{"compound": "Ag4CaSr", "space_group": "No. 44", "method": "r2SCAN", "unscreened plasma energy of free electrons [eV]": 4.80, "least unscreened plasma energy over polarisations [eV]": 4.29, "lowest plasmon [eV]": 8.02, "plasmonic quality −ε1/ε2 at 633 nm": 0.76, "sunlight absorbed by an opaque piece [%]": 31, "daylight through a 10 nm film [%]": 35}
{"compound": "C2SiTa3", "space_group": "No. 194", "method": "r2SCAN", "unscreened plasma energy of free electrons [eV]": 4.97, "least unscreened plasma energy over polarisations [eV]": 4.67, "lowest plasmon [eV]": 22.55, "plasmonic quality −ε1/ε2 at 633 nm": 0.17, "sunlight absorbed by an opaque piece [%]": 36, "daylight through a 10 nm film [%]": 22}
{"compound": "MgCu6Si2", "space_group": "P4/mmm", "method": "r2SCAN", "unscreened plasma energy of free electrons [eV]": 6.38, "least unscreened plasma energy over polarisations [eV]": 5.24, "lowest plasmon [eV]": 15.44, "plasmonic quality −ε1/ε2 at 633 nm": 0.78, "sunlight absorbed by an opaque piece [%]": 33, "daylight through a 10 nm film [%]": 32}
{"compound": "FrPtTl", "space_group": "No. 12", "method": "r2SCAN", "unscreened plasma energy of free electrons [eV]": 2.40, "least unscreened plasma energy over polarisations [eV]": 1.93, "sunlight absorbed by an opaque piece [%]": 57, "daylight through a 10 nm film [%]": 39, "width of hyperbolic range [eV]": 0.00, "mean interband ε2 from 800 to 2500 nm": 16}
{"compound": "Ca3Rh2In3", "space_group": "P-62m", "method": "r2SCAN", "unscreened plasma energy of free electrons [eV]": 5.27, "least unscreened plasma energy over polarisations [eV]": 4.74, "lowest plasmon [eV]": 9.45, "plasmonic quality −ε1/ε2 at 633 nm": 0.37, "sunlight absorbed by an opaque piece [%]": 33, "daylight through a 10 nm film [%]": 31}
{"compound": "Ir6Zn5Zr", "space_group": "No. 65", "method": "r2SCAN", "unscreened plasma energy of free electrons [eV]": 5.58, "least unscreened plasma energy over polarisations [eV]": 5.26, "lowest plasmon [eV]": 19.35, "sunlight absorbed by an opaque piece [%]": 42, "daylight through a 10 nm film [%]": 28, "width of hyperbolic range [eV]": 0.00}
{"compound": "IrZn3", "space_group": "No. 139", "method": "r2SCAN", "unscreened plasma energy of free electrons [eV]": 5.39, "least unscreened plasma energy over polarisations [eV]": 4.54, "lowest plasmon [eV]": 15.81, "plasmonic quality −ε1/ε2 at 633 nm": 0.21, "sunlight absorbed by an opaque piece [%]": 39, "daylight through a 10 nm film [%]": 29}
{"compound": "Mg4RbTl5", "space_group": "No. 123", "method": "r2SCAN", "unscreened plasma energy of free electrons [eV]": 6.12, "least unscreened plasma energy over polarisations [eV]": 2.33, "lowest plasmon [eV]": 9.69, "plasmonic quality −ε1/ε2 at 633 nm": 2.3, "sunlight absorbed by an opaque piece [%]": 19, "daylight through a 10 nm film [%]": 35}